1. GaInZnO4 [Cmcm, no. 63]: r2SCAN+SOC Seebeck coefficient S of the undoped material at 900 K -709 μV/K